Simulation summary

Task: estimate the DFT-r2SCAN result for NbTi2O6 (P42/mnm).
Answer: net magnetic moment μ 0.11 μB/atom

Task: estimate the MACE-MPA-0 (machine-learned potential) result for ZnPdLa2As2O2 (P-4m2) (+1.6% [100] uniaxial strain, lateral dimensions fixed).
Answer: strain energy E_s 2.110 meV atom⁻¹ and stress along the uniaxial loading direction (positive for tension) 2.279 GPa